Calculations on Al5GaN6 (space group P31m) with DFT (PBEsol) yield a cell volume V (Z = 1) of 127.3 Å³.
With r2SCAN meta-GGA, we obtain for In2AlAsSb2 (space group Imm2) a unit cell volume of 368.4 Å³, a number of atoms in the cell of 12 and a volume per atom of 30.70 Å³.